DFT results

Calculations on the (100) surface of PdSe2 in Pa-3 with RPA, on RPBE's structures yield a RPA adsorption energy of OH of 1.48 eV, an O adsorption energy (RPA) of 1.98 eV and a RPA adsorption energy of O relative to that of OH of 0.49 eV.